Formula; Space group; Theory; Energy of adsorption of CO from the D4-corrected HSE06 hybrid functional [eV]
Rb₂TcBr₄Cl₂(1 0 1) surface; I4/mmm; the study of adsorption in HSE06+D4 (starting from r2SCAN+rVV10's structures); -0.20